With r2SCAN+rVV10, we obtain for the (101) surface plane of tetragonal MgGa2SnAs4 (magnesium gallium tin arsenide) [I-42m] (As termination above Ga, As and Mg, from the bulk band edges) a CBM depth below vacuum of 4.54 eV. Calculations on the (001) surface of SrSiO3 [P212121] (ending in O over Sr, from the bulk band edges) with HSE06 yield a CBM depth below vacuum of 0.35 eV. Calculations on the (110) surface plane of wurtzite-stannite Cu2CdSiS4 (CdS termination above CuS, from the bulk band edges) with HSE06 yield a CBM depth below vacuum of 3.30 eV. Calculations on the (10-10) surface plane of rhombohedral tellurium(VI) oxide [R-3c] (t_film = 7.2 Å) with r2SCAN yield a CBM depth below vacuum of 7.25 eV. With HSE06, we obtain for the (103) surface plane of tetragonal AgCuHgGeS4 [I-4] (S termination above Ge, from the bulk band edges) a CBM depth below vacuum of 4.94 eV. With HISS, we obtain for a slab model of the (11-20) surface of K2CuCoH6 (potassium copper cobalt hydride) (thickness: approx. 11 Å, indexing: ordered cell) a CBM depth below vacuum of 1.47 eV. Calculations on the (010) surface of Gd2Zn(SO4)2(TeO3)2 [P-1] (ending in O over O and OTe, from the bulk band edges) with HSE06 yield a CBM depth below vacuum of 2.60 eV. With r2SCAN, we obtain for the (110) surface plane of orthorhombic IGZO [Cmcm] (ZnGa termination above O, from the bulk band edges) a CBM depth below vacuum of 4.87 eV.